We ran r²SCAN on indium antimonide-I and found that its formation energy is -0.25 eV/atom. Experimentally, it has a formation enthalpy of -30.5 kJ/mol, or -0.158 eV/atom (298.15 K).
We ran r²SCAN on TlCu₂TaS₄ in Ama2 and found that its density is 5.65 g/cm³.